First-principles data

r2SCAN predicts that Sc8Ag2Sn (C2/m, no. 12) has a ρλ along the worst axis of 69.5 ×10⁻¹⁶ Ω m².

HSE06 predicts that KNiScS3 (P21/m, no. 11) has a theoretical direct gap Eg^dir of 1.45 eV.

r2SCAN gives HoCo2Ge2 (I4/mmm) a bare intraband plasma frequency ħω_p of 3.59 eV, an energy of the lowest plasmon mode of 18.08 eV, a solar energy absorption of an opaque layer of 48 %, a visible light transmittance of a 10 nm film of 35 % and an average interband ε₂ between 800 and 2500 nm of 25.

r2SCAN+rVV10 shifted to the HSE06 gap gives C14H18ClN3O4 (P-1) a static refractive index n(0) of 1.84, an electronic dielectric constant of 3.38, a n at 589 nm of 1.95, a long-wavelength birefringence of 0.551, a double refraction for 589 nm light of 0.725 and a Vd of 8.0.

r2SCAN predicts that FeCoRh4Ga2 (P4/mmm, no. 123) has a ρλ along the worst axis of 26.7 ×10⁻¹⁶ Ω m² and a spin polarisation of the current of 91 %.

r2SCAN predicts that Hf3Zr2In (Cmmm) has an interband part of Im ε(ω) at a photon energy of 3 eV of 15 and an interband part of Im ε(ω) at a photon energy of 5 eV of 7.6.

HSE06 gives LaYNi4Ga2 (P-6m2, no. 187) (under biaxial strain of +2.4% in the (0001) plane) a DOS within ~0.2 eV of EF of 0.470 states/eV per atom, a strain energy per atom of 13.00 meV per atom and an average of the two in-plane principal stresses (tension taken as positive) of 4.848 GPa.

HSE06 predicts that Ge-site La in alpha-GeTe (R3m, no. 160) (remark: further charges may be stable) has a donor level (1+/0) above Ev of 0.73 eV and a donor ionization energy (1+/0) of 0.00 eV.

r2SCAN predicts that Zr3RuIr2Ga3 (P-62m) has a ρλ along the worst axis of 34.9 ×10⁻¹⁶ Ω m².

r2SCAN gives Y3Sc2In3 (Immm, no. 71) a number of electrons in occupied 4d states per Y atom of 2.1, a centre of gravity of the occupied Y 4d states with respect to the Fermi energy of -1.65 eV, a number of electrons in occupied 3d states per Sc atom of 1.8, a centre of gravity of the occupied Sc 3d states with respect to the Fermi energy of -0.90 eV, a number of electrons in occupied 5s states per In atom of 1.2 and a centre of gravity of the occupied In 5s states with respect to the Fermi energy of -5.79 eV.

vdW-DF2 predicts that the (001) face of Na2ThAg2Se4 (C2/m, no. 12) (slab thickness = 13.9 Å) has a surface EA of 3.09 eV.

r2SCAN predicts that Sc4TiN5 (I4/mmm, no. 139) has a relative increase in electrical resistivity with temperature at room temperature of 0.44 % per K, a volume resistivity at 77 K of 2.5 micro-ohm cm, a resistivity of a 8 nm nanowire along the most favorable of the three axes at room temperature of 52 micro-ohm cm, a current-weighted carrier mean free path ℓ (300 K) of 11 nm, a transport relaxation time τtr (Drude model, 300 K) of 12 fs and an electronic contribution to the thermal conductivity at room temperature (Wiedemann–Franz law) of 24 W/mK.

LDA predicts that CSi3 (Cmme) has a DOS within ~0.4 eV of EF of 0.145 states/eV per atom.

r2SCAN+rVV10 predicts that Tl2Sc2TeS6 (C2/m) has an average QTAIM atomic volume of Tl of 30.2 Å³, an average QTAIM atomic volume of Sc of 10.2 Å³, an average QTAIM atomic volume of Te of 18.9 Å³ and an average QTAIM atomic volume of S of 28.6 Å³.

r2SCAN + spin-orbit coupling predicts that Co3Se8 (R-3) has an orbital moment μL of Co for spins parallel to the c axis of 0.022 μ_B and a mL(Co) with spins along the a direction of 0.019 μ_B.

r2SCAN gives CaYCuTeS2 (Cmcm) (at 600 K) a phonon frequency at which cumulative κ_lat reaches 50% of the total of 46 cm⁻¹ and a phonon frequency at which cumulative κ_lat reaches 90% of the total of 112 cm⁻¹.